DFT results

At the r²SCAN level, Ba2YbReO6 in Fm-3m shows an energy above hull of 0.0 meV/atom, a cohesive energy of 5.92 eV/atom, a states at Fermi level of 0.52 per eV per atom, an unenhanced Sommerfeld coefficient of 12.2 mJ/(mol K²) and a density of 8.36 g/cm³.

According to r²SCAN, the Ti-W-Zn compound Ti2WZn in P4/mmm has an energy above hull of 20 meV/atom, a cohesive energy of 4.84 eV/atom, a states at Fermi level of 0.83 per eV per atom, an unenhanced Sommerfeld coefficient of 7.80 mJ/(mol K²), a density of 9.08 g/cm³ and a formation energy with spin-orbit coupling of -0.132 eV/atom.

According to r²SCAN, Ba2Fe2Si2C in C2/m has an energy above hull of 158 meV/atom, a cohesive energy of 4.51 eV/atom, a states at Fermi level of 0.51 per eV per atom, an unenhanced Sommerfeld coefficient of 8.47 mJ/(mol K²) and a density of 4.98 g/cm³.

According to r2SCAN+rVV10, the Ba-Sr-Pt compound Ba2SrPt in Cmcm has an energy above hull of 63 meV/atom, a cohesive energy of 3.61 eV/atom, a states at Fermi level of 0.66 per eV per atom, an unenhanced Sommerfeld coefficient of 6.16 mJ/(mol K²), a density of 5.58 g/cm³ and a formation energy with spin-orbit coupling of -0.449 eV/atom.

According to r²SCAN, Ce2PrTbN4 (cerium praseodymium terbium nitride) in P2/m has an energy above hull of 14 meV/atom, a states at Fermi level of 0.48 per eV per atom, an unenhanced Sommerfeld coefficient of 9.04 mJ/(mol K²), a density of 8.12 g/cm³ and a net moment without the 4f moments of Pr and Tb of 0.00 μB per formula unit.

According to r²SCAN, the V-Zn compound VZn7 in Fm-3m has an energy above hull of 28 meV/atom, a cohesive energy of 1.90 eV/atom, a states at Fermi level of 0.36 per eV per atom, an unenhanced Sommerfeld coefficient of 6.72 mJ/(mol K²) and a density of 7.44 g/cm³.

According to r²SCAN, FePd5Te (iron palladium telluride) in P4/mmm has an energy above hull of 27 meV/atom, a cohesive energy of 4.14 eV/atom, a states at Fermi level of 0.54 per eV per atom, an unenhanced Sommerfeld coefficient of 8.96 mJ/(mol K²), a density of 10.2 g/cm³ and a formation energy with spin-orbit coupling of -0.209 eV/atom.

According to r²SCAN, La8Co4In in C2/m has an energy above hull of 110 meV/atom, a cohesive energy of 4.12 eV/atom, a states at Fermi level of 0.64 per eV per atom, an unenhanced Sommerfeld coefficient of 19.6 mJ/(mol K²) and a density of 6.72 g/cm³.

At the r²SCAN level, MnFe5Ge3 (manganese iron germanide) in P-31m shows an energy above hull of 106 meV/atom, a cohesive energy of 4.23 eV/atom, a states at Fermi level of 0.60 per eV per atom, an unenhanced Sommerfeld coefficient of 12.78 mJ/(mol K²) and a density of 8.10 g/cm³.

At the r²SCAN level, Mn8Fe3N8 (manganese iron nitride) in C2/m shows an energy above hull of 78 meV/atom, a cohesive energy of 4.53 eV/atom, a states at Fermi level of 0.27 per eV per atom, an unenhanced Sommerfeld coefficient of 12.0 mJ/(mol K²) and a density of 6.25 g/cm³.

At the r2SCAN+U level, YCu3Ti4O12 (yttrium copper titanium oxide) in Im-3 shows an energy above hull of 35 meV/atom, a states at Fermi level of 0.28 per eV per atom, an unenhanced Sommerfeld coefficient of 13.4 mJ/(mol K²) and a density of 5.41 g/cm³.

At the r²SCAN level, the La-Co-In compound LaCo2In9 in P6/mmm shows an energy above hull of 84 meV/atom, a cohesive energy of 3.04 eV/atom, a states at Fermi level of 0.39 per eV per atom, an unenhanced Sommerfeld coefficient of 11.0 mJ/(mol K²) and a density of 7.86 g/cm³.